Computed values

## tetragonal NbNi9Sn2 (P4/mmm)
r2SCAN results
interband ε2 at 0.5 eV: 46
interband ε2 at 0.75 eV: 65
interband ε2 at 1 eV: 67
interband ε2 at 1.25 eV: 65
interband ε2 at 1.5 eV: 44
interband ε2 at 2 eV: 26

## HfZrGeC (P-6m2)
r2SCAN results
interband ε2 at 3 eV: 13
interband ε2 at 5 eV: 8.8

## rhombohedral Ag3Pd3Se8 (R-3m)
r2SCAN results
interband ε2 at 3 eV: 8.9
interband ε2 at 5 eV: 3.2

## tetragonal Y2ZrN3 (I4/mmm)
r2SCAN results
interband ε2 at 0.5 eV: 0.16
interband ε2 at 0.75 eV: 0.13
interband ε2 at 1 eV: 0.31
interband ε2 at 1.25 eV: 0.93
interband ε2 at 1.5 eV: 1.0
interband ε2 at 2 eV: 0.29

## orthorhombic Ca2Mg5Ag5 (Pmmm)
r2SCAN results
interband ε2 at 3 eV: 3.5
interband ε2 at 5 eV: 3.4

## FeCo7 (Fmmm)
r2SCAN results
interband ε2 at 0.5 eV: 54
interband ε2 at 0.75 eV: 38
interband ε2 at 1 eV: 26
interband ε2 at 1.25 eV: 22
interband ε2 at 1.5 eV: 22
interband ε2 at 2 eV: 22

## tetragonal RaSrPdO2F2 (I4mm)
r2SCAN results
interband ε2 at 3 eV: 3.1
interband ε2 at 5 eV: 2.3

## hexagonal YCu2In (P6_3/mmc)
r2SCAN results
interband ε2 at 3 eV: 12
interband ε2 at 5 eV: 7.8

## tetragonal Y2Pt3GaGe4 (P-4m2)
r2SCAN results
interband ε2 at 3 eV: 15
interband ε2 at 5 eV: 7.9

## Sr2AgAuBi2 (P3m1)
r²SCAN+rVV10 results
interband ε2 at 0.5 eV: 6.2
interband ε2 at 0.75 eV: 10
interband ε2 at 1 eV: 9.1
interband ε2 at 1.25 eV: 7.6
interband ε2 at 1.5 eV: 6.9
interband ε2 at 2 eV: 22

## cubic ordered Sr0.5Ca0.5Ir2 (F-43m)
r2SCAN results
interband ε2 at 0.5 eV: 50
interband ε2 at 0.75 eV: 46
interband ε2 at 1 eV: 35
interband ε2 at 1.25 eV: 48
interband ε2 at 1.5 eV: 66
interband ε2 at 2 eV: 35

## tetragonal Ag9Zn2Al (P4/mmm)
r2SCAN results
interband ε2 at 3 eV: 4.1
interband ε2 at 5 eV: 3.8

## monoclinic Mg3InGa3 (C2/m)
r2SCAN results
interband ε2 at 0.5 eV: 86
interband ε2 at 0.75 eV: 51
interband ε2 at 1 eV: 50
interband ε2 at 1.25 eV: 48
interband ε2 at 1.5 eV: 50
interband ε2 at 2 eV: 38

## monoclinic La2Rh2Zn3 (C2/m)
r2SCAN results
interband ε2 at 0.5 eV: 42
interband ε2 at 0.75 eV: 35
interband ε2 at 1 eV: 36
interband ε2 at 1.25 eV: 29
interband ε2 at 1.5 eV: 21
interband ε2 at 2 eV: 17

## HoPtAs (P63/mmc)
r2SCAN results
interband ε2 at 3 eV: 12
interband ε2 at 5 eV: 8.7

## rhombohedral Zr2CBi (R3m)
r2SCAN results
interband ε2 at 3 eV: 13
interband ε2 at 5 eV: 11

## La4Zn2O (I4/mmm)
r2SCAN results
interband ε2 at 3 eV: 7.7
interband ε2 at 5 eV: 4.0

## monoclinic Y4Pd2InGe4 (C2/m)
r2SCAN results
interband ε2 at 0.5 eV: 39
interband ε2 at 0.75 eV: 21
interband ε2 at 1 eV: 16
interband ε2 at 1.25 eV: 23
interband ε2 at 1.5 eV: 24
interband ε2 at 2 eV: 22

## tetragonal Ca2Pt4Ga3Si (P-4m2)
r2SCAN results
interband ε2 at 3 eV: 6.8
interband ε2 at 5 eV: 6.4

## tetragonal Y5SnSe4 (I4/m)
r²SCAN+rVV10 results
interband ε2 at 0.5 eV: 27
interband ε2 at 0.75 eV: 8.4
interband ε2 at 1 eV: 3.4
interband ε2 at 1.25 eV: 2.0
interband ε2 at 1.5 eV: 2.2
interband ε2 at 2 eV: 5.1

## Li3Tl (Fm-3m)
r2SCAN results
interband ε2 at 3 eV: 14
interband ε2 at 5 eV: 2.9

## cubic Na2ZrOsO6 (Fm-3m)
r2SCAN results
interband ε2 at 3 eV: 8.3
interband ε2 at 5 eV: 2.1

## hexagonal TiPdP (P-62m)
r2SCAN results
interband ε2 at 0.5 eV: 32
interband ε2 at 0.75 eV: 25
interband ε2 at 1 eV: 29
interband ε2 at 1.25 eV: 23
interband ε2 at 1.5 eV: 21
interband ε2 at 2 eV: 25

## tetragonal NbFeRh2 (P4/mmm)
r2SCAN results
interband ε2 at 0.5 eV: 31
interband ε2 at 0.75 eV: 22
interband ε2 at 1 eV: 16
interband ε2 at 1.25 eV: 20
interband ε2 at 1.5 eV: 33
interband ε2 at 2 eV: 49